r2SCAN run on Y2Rh5SiB2 in P4/mbm finished: magnitude of e²qQ/h at the B site = 0.361 MHz, maximum boron nuclear quadrupole resonance (NQR) frequency = 0.181 MHz
r2SCAN run on MoFe4Pt in F-43m finished: lightness in the CIE L*a*b* color space = 81, CIELAB red-green coordinate a* = 0.00, CIELAB b* = 0.00, metric chroma C*_ab = 0.00
r2SCAN run on MgAg8 in I4/mmm (remark: metallic, and in good metals electrons carry most of the heat) finished: K/μ = 3.32, compressional wave velocity = 3.79 km s⁻¹, S-wave velocity V_S = 1.76 km s⁻¹, Debye velocity = 1.98 km s⁻¹, θ_D = 228 K, κ_ph,min = 0.61 W m⁻¹ K⁻¹
r2SCAN run on CaNbO3 in R3c finished: V_zz at the Ca nucleus = 2.99 ×10²¹ V/m², asymmetry parameter η of the Ca EFG tensor = 0.00, magnitude of e²qQ/h at the Ca site = 2.95 MHz, maximum calcium nuclear quadrupole resonance (NQR) frequency = 0.633 MHz, V_zz at the Nb nucleus = 0.70 ×10²¹ V/m², asymmetry parameter η of the Nb EFG tensor = 0.00
r2SCAN+rVV10 with HSE06 band edges run on Ba2HfSe2S2 in I4/mmm, Hf on the Ba site (Hf_Ba), at the chemical potential limit most favorable to the defect (remark: further charges may be stable) finished: E_f(q = +3, E_F = E_VBM) = -1.71 eV, E_f(q = +2, E_F = E_VBM) = -1.84 eV, E_f(q = +1, E_F = E_VBM) = -0.46 eV, E_f(q = 0, E_F = E_VBM) = 0.94 eV
r2SCAN run on Sc2WRu5B2 in P4/mbm finished: ρλ along the worst axis = 22.6 ×10⁻¹⁶ Ω m²
r2SCAN shifted to the HSE06 gap run on CuGaSnS4 in I-4 finished: long-wavelength refractive index = 2.58, ε_inf = 6.67, n at 589 nm = 2.99, long-wavelength refractive-index anisotropy = 0.079, optical birefringence at 589 nm = 0.224, direct absorption onset at α = 1 μm⁻¹ = 2.12 eV
r2SCAN+rVV10 with HSE06 band edges run on Ni(100) contact to 1L-α-In2Se3 (tetrahedral In down) (remark: the sheet didn't stay whole; this method failed a lab check: a barrier's change between two contacts, against spectra) finished: electron injection barrier = 0.268 eV, hole injection barrier = 1.27 eV
r2SCAN+U+rVV10 run on Fr2NiCl4 in I4/mmm finished: m_e* (DOS) = 5.1 m_e, CB effective density of states at 300 K = 2.9e+20 cm⁻³, gap to the next-higher conduction band in the same spin channel = 0.28 eV, effective hole mass = 3.8 m_e, hole DOS mass m_dh = 10 m_e, effective density of states in the valence band at 300 K = 8.1e+20 cm⁻³
band alignment in G0W0 (on r2SCAN's bands) run on ZnSbO2Cl(010) surface in P2_1/m, atoms: as cut finished: surface ionization energy (G0W0) = 6.85 eV, surface EA (G0W0) = 2.23 eV
HSE06 with spin–orbit coupling run on cubic GeTe in Fm-3m, hole carriers finished: maximum power factor divided by relaxation time at 300 K with a Seebeck coefficient magnitude of at least 100 μV/K = 54 ×10¹⁰ W/(m K² s)
HSE06 run on NbMoSnC in P-3m1 (remark: doubtful: it includes the strain energy of another functional's geometry) finished: ΔH_f = -0.26 eV/atom
r2SCAN run on Y2Ga2Se in R-3m finished: ΔH_f = -1.35 eV/atom
r2SCAN run on Co8MnS8 in Fm-3m finished: real part of the dielectric constant at a wavelength of 633 nm = -2.2, imaginary part of the dielectric function at 633 nm = 19
r2SCAN with HSE06 band edges run on SrGa2Ge2O8 in P2_1/c, Ga vacancy defect (Vac_Ga), site 4e, (x, y, z) = (0.43, 0.08, 0.73), μ limit with the lowest defect E_form (remark: further charges may be stable) finished: ΔH_f (E_F = E_VBM + E_g/2) = 5.37 eV
HSE06 run on MgCdSe2 in Pmn2_1 finished: theoretical E_g (direct) = 1.92 eV, theoretical band gap including spin-orbit coupling = 1.88 eV